{"compound": "scheelite-type CaZnF₄(001) covered by trigonal Ge₂Sb₂Te₅(0001)", "method": "r2SCAN+rVV10 with HSE06 band edges", "E_v(Ge₂Sb₂Te₅) - E_v(CaZnF₄) [eV]": 5.54, "E_c(Ge₂Sb₂Te₅) - E_c(CaZnF₄) [eV]": -1.95}
{"compound": "BaCCl₂N₂Yb", "space_group": "Cm, no. 8", "method": "r²SCAN", "magnetization M [μB/atom]": 0.0}
{"compound": "La₂O₆PbTi", "space_group": "R3, no. 146", "system": "P_O (site 1 of 2), 1 in 24", "method": "HISS", "calculated E_LUMO − E_HOMO [eV]": 1.920, "cell spin magnetic moment [μB]": 1, "largest local magnetic moment (spin contribution) [μB]": 0.353}
{"compound": "Ag9Zn2Ga", "space_group": "P4/mmm", "method": "r²SCAN", "CIE 1976 lightness": 94, "CIE a*": 0.00, "CIELAB yellow-blue coordinate b*": 3, "C* value in CIELAB color space": 3}
{"compound": "PRhTi", "space_group": "Pnma, no. 62", "method": "GGA-PBEsol", "atomic volume [Å3/atom]": 13}
{"compound": "AuBiSr", "space_group": "P6₃/mmc, no. 194", "method": "HSE", "calculated band gap in the presence of spin-orbit coupling [eV]": 0.00}
{"compound": "CoMnP₂Sr", "space_group": "I-4m2, no. 119", "method": "r²SCAN", "remark": "metallic, and in good metals electrons carry most of the heat", "Pugh's ductility index (B/G)": 1.46, "P-wave velocity V_P [km s⁻¹]": 5.04, "transverse acoustic velocity [km s⁻¹]": 3.01, "mean sound speed [km s⁻¹]": 3.33, "Debye temperature [K]": 381, "theoretical minimum κ_L [W/(m K)]": 0.91}
{"compound": "amorphous Hf48Sr22Al20Ba10 oxide", "method": "r2SCAN+rVV10", "remark": "a learned potential made the glass; this method failed its lab check; its conductivities tend to be low", "Allen-Feldman thermal conductivity at 300 K [W/(m K)]": 0.634, "thermal diffusivity D at T = 300 K [mm²/s]": 0.291}